stannite Cu2MgSnS4 | DFT (r2SCAN) | lowest optical phonon frequency at Γ (imaginary shown as negative) 75.88 cm^-1
Nb3MoAs6 (space group Cm, monoclinic) | DFT (r2SCAN) | cell volume per atom 19 A^3/atom
SnSiSe3 (space group P-31m, trigonal) | r2SCAN+rVV10 | average QTAIM charge of Sn 1.05 e | average QTAIM charge of Si 1.66 e | average QTAIM charge of Se -0.91 e
Ca2GeO4 (space group I4/mmm), at 16 GPa | DFT (r2SCAN) | electron effective mass m* 0.48 m₀